Compound	Symmetry	Theory	Peak separation of the ¹¹⁹Sn quadrupole doublet [mm/s]
Eu2SnCl6	P-3m1	r²SCAN+rVV10	0.04
SnOF2	C2/c	r²SCAN+rVV10	2.78
SnEuCaCl6	P-6	r²SCAN+rVV10	0.23